{"compound": "Pb9Si", "space_group": "R3m", "method": "PBEsol", "volume of the conventional unit cell (hexagonal axes, Z = 3) [Å³]": 1165, "volume per atom [Å³]": 38.83}
{"compound": "CsNa2BiF6", "space_group": "R3", "method": "r²SCAN+rVV10", "volume of the conventional unit cell (hexagonal axes, 30 atoms) [Å³]": 500.3, "volume per atom [Å³]": 16.68}
{"compound": "Mn3B4", "space_group": "Immm", "method": "revPBE", "volume of the conventional unit cell [Å³]": 113.3, "number of atoms in the cell": 14}
{"compound": "Ba2La4SO7", "space_group": "R3m", "method": "PBEsol", "volume of the conventional unit cell (hexagonal axes) [Å³]": 883.8, "number of formula units Z": 3}
{"compound": "Mo3Te2SSe3", "space_group": "Cm", "method": "r²SCAN+rVV10", "volume of the conventional unit cell [Å³]": 395.2, "number of atoms in the cell": 18, "volume per atom [Å³]": 21.96}
{"compound": "TaAlC2", "space_group": "P4/mmm", "method": "r²SCAN-L", "volume of the conventional unit cell (Z = 1) [Å³]": 41.97}
{"compound": "La2Pd5Ge2", "space_group": "P4/mmm", "method": "r2SCAN", "volume of the conventional unit cell (9 atoms) [Å³]": 172.3}
{"compound": "AgNbO3", "space_group": "I4/mcm", "method": "r2SCAN", "volume of the conventional unit cell [Å³]": 243.2, "number of formula units Z": 4, "volume per atom [Å³]": 12.16}